Calculated properties

Ge4WPbO8 [P2/m] | PET-MAD-S 1.6 (machine-learned potential) | unit cell volume: 224.1 Å³ | number of formula units Z: 1 | volume per atom: 16.01 Å³